Calculated properties

Q: What does DFT-r2SCAN give for Sr2PdGa3 (Pmm2)?
A: The elastic constant C$_{44}$ is 19.7 GPa, the elastic constant C$_{55}$ is 23.4 GPa and the elastic constant C$_{66}$ is 27.0 GPa.

Q: What does r2SCAN+rVV10 give for Ag$_{3}$TeSe$_{2}$ (P2$_{1}$/m, #11)?
A: The elastic constant C$_{11}$ is 51.7 GPa, the elastic constant C$_{12}$ is 43.3 GPa, the elastic constant C$_{13}$ is 23.5 GPa, the elastic constant C$_{22}$ is 84.3 GPa, the elastic constant C$_{23}$ is 30.5 GPa and the elastic constant C$_{33}$ is 65.3 GPa.